| formula | space group | theory | result |
|---|---|---|---|
| monoclinic C4H6N6O3 | C2/c | r²SCAN+rVV10 | electron density-of-states effective mass 19 m₀; 300 K effective density of conduction-band states NC 2.2e+21 cm⁻³; energy distance from the lowest conduction band to the next 0.00 eV; effective mass (holes) 5.8 m₀; mh* (DOS) 11 m₀; 300 K effective density of valence-band states NV 9.3e+20 cm⁻³ |
| Ti2ZnC | P63/mmc | r2SCAN | ω_max 682 cm⁻¹; average phonon frequency 312 cm⁻¹; Debye characteristic temperature from the first moment of the phonon spectrum 598 K; widest phononic band gap 188 cm⁻¹; zero-point vibrational energy 57.9 meV atom⁻¹; constant-volume specific heat capacity at 298 K 0.464 J/(g K) |
| monoclinic La4PSe2Si | P2/m | r²SCAN+rVV10 | plasma frequency 3.23 eV; root mean square (RMS) electron velocity on the Fermi surface 6.43 ×10⁵ m/s; interconnect figure of merit ρλ 30.3 ×10⁻¹⁶ Ω m²; minimum unscreened plasma frequency 3.16 eV; maximum Drude plasma frequency 3.27 eV; resistivity–mean free path product along the best axis 29.4 ×10⁻¹⁶ Ω m² |
| monoclinic Au2LaSn2 | P21/m | r2SCAN | avg. Bader charge (La) 1.62 e; avg. Bader charge (Au) -1.06 e; avg. Bader charge (Sn) 0.24 e |